Calculated properties

Formula, Space group, System, experiment, Theory, Remark, Result
Ba3SrN2F2, Cm, -, -, DFT (r2SCAN), -, vibrational Helmholtz free energy at 50 K 29 meV/atom; vibrational Helmholtz free energy at 100 K 24 meV/atom; vibrational Helmholtz free energy at 200 K 2 meV/atom; vibrational Helmholtz free energy at 298 K -31 meV/atom; vibrational Helmholtz free energy at 600 K -175 meV/atom; vibrational Helmholtz free energy at 1000 K -425 meV/atom
NiAs-type AlP(11-20) surface, -, d_slab = 7.2 Å, bulk AlP (phase not stated): band gap 2.45 eV (approximate), DFT (PBEsol), -, theoretical bandgap energy 0.00 eV
gamma-InSe, R3m, -, -, HSE06 with spin–orbit coupling, -, intrinsic carrier concentration ni at T = 600 K 2e+14 cm^-3; intrinsic carrier concentration ni at T = 900 K 1.5e+16 cm^-3
Al1 F1 O4 Sr3, I4/mcm, -, -, r2SCAN+rVV10, -, formation enthalpy -3.42 eV per atom
W3Se2S4, P-6m2, -, -, r2SCAN+rVV10, -, mean Bader basin volume V_Bader of W 13.2 Å³; mean Bader basin volume V_Bader of Se 22.9 Å³; mean Bader basin volume V_Bader of S 22.6 Å³
Sr2SmSbO6, P21/c, "O vacancy, site 4e at 0.18 0.03 0.27", -, r2SCAN with HSE06 band edges, further charges may be stable, "ZPL energy for electron capture by the +2 charge state 2.83 eV; reorganisation energy λ for electron capture by a centre of charge +2 1.40 eV; ⟨ħω⟩ (e⁻ capture, initial q = +2) 46 meV; HR factor S, lower limit (e⁻ capture, charge state +2) 30.4; classical barrier for nonradiative electron capture in the +2 charge state 0.36 eV; emission peak energy for radiative electron capture in charge state +2 1.43 eV"
AlGaN2 (0001) with a ZrB2 overlayer, -, -, -, DFT (r2SCAN), -, interface energy 0.47 J m⁻²
Bi6 Ge1 Se10, R-3m, -, -, r2SCAN+rVV10, -, closest Ge–Se contact distance 2.84 Å; closest Bi–Se contact distance 2.85 Å
AlAs (110) with an Er overlayer, -, -, -, r2SCAN with HSE06 band edges, this method failed a lab check: a barrier's change between two contacts on one III–V crystal; this method failed a lab check: a barrier's change between two nitrides or other such compounds on Si or Ge; 4f levels left out, n-type barrier height 0.43 eV; p-type barrier height 1.57 eV
lithium aluminum sulfide LiAl5S8, P4332, -, -, DFT (r2SCAN), -, formation enthalpy -1.28 eV per atom
neodymium copper iron oxide NdCu3Fe4O12, Im-3, -, -, r2SCAN+U, -, O 2p orbital occupancy per atom 5.0; centroid of the occupied O 2p PDOS (E_VBM = 0) -2.92 eV
molybdenum cobalt boride MoCoB, Pnma, "interchange of one Co atom and one Mo atom, charge: 0", -, DFT (r2SCAN), -, site-exchange energy for two neighboring atoms 3.13 eV
ThRhP, F-43m, -, -, MACE-MPA-0 (machine-learned potential), doubtful: the cell is unstable against strain in DFT, C11 190.4 GPa; C12 132.6 GPa; C44 -16.41 GPa
Pt11In5 intermetallic, P2/m, -, -, DFT (r2SCAN), -, calculated density 17.08 g/cm3; formation energy with respect to competing phases 18 meV/atom; cohesive energy Ec 5.13 eV per atom; DOS at EF 0.44 per eV per atom
strontium iron oxide Sr4Fe4O11, Cmmm, "neutral missing O atom, O-rich growth conditions, 2c site at fractional coordinates (0.5, 0, 0.5)", -, r2SCAN+U, -, energy of formation 1.84 eV
MoSi2 (001)/PtF4 (110) junction, -, -, -, r2SCAN+rVV10, this method failed a lab check: work of separation, W_sep 3.23 J m⁻²
francium vanadium sulfide Fr4VS4, P42/nmc, -, -, r2SCAN+rVV10, -, net magnetic moment μ 0.11 μB/atom
silver gold fluoride Ag3AuF8, C222, -, -, DFT (r2SCAN), -, mean Bader basin volume V_Bader of Ag 18.1 Å³; mean Bader basin volume V_Bader of Au 16.2 Å³; mean Bader basin volume V_Bader of F 15.2 Å³
Ag2 Cd1 S1 Se3 Si1, Cm, -, -, r2SCAN+rVV10, -, mean atomic volume 24.3 A^3/atom
Cu2Ga2Te3S, C2, Cu vacancy, -, r2SCAN+rVV10 with HSE06 band edges, -, transition level ε(0/−) measured from the VBM 0.04 eV; transition level ε(0/−) measured down from the CBM 1.44 eV
strontium aluminum arsenide Sr3AlAs3, Cmce, -, -, hybrid DFT (HSE06), -, net magnetic moment μ 0.00 μB/atom
Ag2 Cd1 S3 Se1 Sn1, Cm, Nd at the Cd position, -, hybrid DFT (HSE06), 4f levels left out, transition level ε(+/0) measured from the VBM 1.11 eV; transition level ε(+/0) measured down from the CBM 0.02 eV
orthorhombic Si2N2O, -, "P_i migration, singly positive", -, DFT (r2SCAN), -, migration energy along [0 0 1] 0.94 eV; diffusion barrier in the (1 0 0) plane (upper limit) 2.90 eV
ordered TaW0.75Mo0.25, Pmmm, -, -, DFT (r2SCAN), -, unscreened Drude plasma frequency ħω_p 7.55 eV; quasi-static Q_LSPR (−ε1/ε2) at 633 nm 0.21; percentage of solar radiation absorbed by an opaque slab 35 %; daylight transmission at 10 nm thickness 28 %; average interband dielectric loss factor ε″ over the 800–2500 nm band 23